compound & symmetry & system & functional & remark & result & experimental value \\
\hline
hexagonal Na3Sb & P63/mmc & - & r2SCAN+rVV10 and r2SCAN & - & mean polar LO phonon energy 19 meV & - \\
AgGaSiS$_4$ & I$\bar{4}$ & Ga-site vacancy (V$_{Ga}$) & HSE06 & further charges may be stable & (1+/2+) defect level above the top of the valence band 0.34 eV; (1+/2+) defect level below the bottom of the conduction band 3.21 eV; (1-/1+) defect level above the top of the valence band 1.20 eV; (1-/1+) defect level below the bottom of the conduction band 2.36 eV; (3-/1-) defect level above the top of the valence band 1.89 eV; (3-/1-) defect level below the bottom of the conduction band 1.67 eV & - \\
Al4CO4 & Cmc21 & -2% uniaxial strain along [010] & r2SCAN & - & frequency of the lowest Γ-point optical mode (negative values denote imaginary frequencies) 160.8 1/cm; one-third of the trace of the high-frequency dielectric tensor 3.156; direction-averaged n(0) 1.777 & unstrained Al4CO4 (orthorhombic): refractive index 2.01 (at 589 nm, greatest principal value) \\
PdPt$_4$Au & P4/mmm & - & r2SCAN & - & average volume per atom 15.6 Å^3/atom & - \\
Y$_5$Bi & Cmmm & - & r2SCAN & - & Drude plasma frequency 2.54 eV; Fermi velocity v$_F$ (rms) 3.02 ×10⁵ m/s; ρ$_{0λ}$ product 24.4 ×10⁻¹⁶ Ω m²; ω$_p$,min 2.35 eV; max. plasma freq. 2.83 eV; product of resistivity and electron mean free path along the most favourable axis 19.5 ×10⁻¹⁶ Ω m² & - \\
Ba5Sb2O2 & P4/mmm & (001) surface & r2SCAN+rVV10 & may be polar & surface energy σ 0.67 J/m2 & - \\
PdV$_4$S$_8$ & P6$_3$/mmc & - & HSE06 & - & computed energy band gap 0.00 eV & - \\
Pt$_2$Ni$_2$GeSi & P4mm & - & PBEsol+DMFT & - & largest long-lived d-shell local moment in the paramagnetic state 0.000 μ_B; largest equal-time local magnetic moment of any d shell 0.955 μ_B; quasiparticle mass enhancement 1/Z 1.102 & - \\
NbMo$_2$Al & P4/mmm & - & PET-MAD-S 1.6 (machine-learned potential) & - & VRH shear modulus G 73.62 GPa; Young's modulus (Voigt–Reuss–Hill average) 193.6 GPa; second-order elastic constant C$_{11}$ 297.2 GPa; second-order elastic constant C$_{12}$ 90.22 GPa; second-order elastic constant C$_{13}$ 135.1 GPa; second-order elastic constant C$_{33}$ 253.0 GPa & - \\
SrGa$_2$As$_2$ & P2/m & positive charge carriers (holes) & r2SCAN + SOC & The undoped crystal's own electrons and holes change the coefficient by 10 μV/K or more up to 10¹⁹ per cm³ at 900 K, and the second set's often at heavier doping and lower temperature too. Those values hang on the gap, and on giving electrons and holes the same relaxation time. r2SCAN usually makes a gap too narrow. HSE06 gives these bands a gap of 0.83 eV & Seebeck coefficient S at T = 600 K and doping concentration 1e+18 cm⁻³ 494 uV/K; Seebeck coefficient S at T = 600 K and doping concentration 1e+19 cm⁻³ 307 uV/K; Seebeck coefficient S at T = 600 K and doping concentration 1e+20 cm⁻³ 126 uV/K & - \\
Cs$_2$Tl$_2$NiPdSe$_4$ & Pmm2 & - & HSE06 & - & computed energy band gap 1.06 eV & - \\
TiCoGe & P-62m & -2.4% uniaxial strain along [11-20] & r2SCAN+rVV10 & - & average volume per atom 13.3 Å^3/atom & - \\